Computed values

crystal; symmetry; functional; ratio of absorption cross-section to particle volume for a small sphere suspended in water at wavelengths of 400 to 700 nm [μm²/μm³]; ratio of absorption cross-section to particle volume for a small sphere suspended in water at wavelengths of 700 to 1350 nm [μm²/μm³]
Sn3AlPd4La2; #115; r²SCAN; 26; 7.4
In4Ca3Ge2; #189; r²SCAN; 12; 4.1
Be6Ir5Li; #71; r²SCAN; 16; 6.0
Cu3NiZr8; #123; r²SCAN; 14; 4.3
Sn5Rh6B2; #189; r²SCAN; 13; 6.3
LaPd4Cu; Cmmm; r²SCAN; 15; 4.5
Zn2Rh5Nb; #139; r²SCAN; 8.0; 3.1
Ga2Cu2MgLa; #164; r²SCAN; 19; 6.0
Ag5PSe6; #12; r²SCAN; 19; 9.3
CuNi3Sr2Ge4; #115; r²SCAN; 30; 5.6
Ta4BP; #124; r²SCAN; 12; 4.0
Cu5Pt2; #12; r²SCAN; 19; 4.3
Sc4BCl6; #55; r²SCAN; 14; 4.0
CdNi2Nd2; #127; r²SCAN; 17; 4.7
CoTh2C; #63; r²SCAN; 15; 4.3
AlPdTh; #189; r²SCAN; 16; 4.0
Sc3RuSi3; Pnma; r²SCAN; 15; 5.8
ZnSrSi; #194; r²SCAN; 15; 3.3
Zn2Pd8Mg; #12; r²SCAN; 18; 4.3
LaBaB12; #225; r²SCAN; 7.7; 20
Ba3PdCu; P21/m; r²SCAN; 29; 7.7
Co4YCa; #216; r²SCAN; 19; 3.9
Ta3Ru5B2; P4/mbm; r²SCAN; 5.6; 1.7
Au4Mg4Ba; #137; r²SCAN; 26; 4.1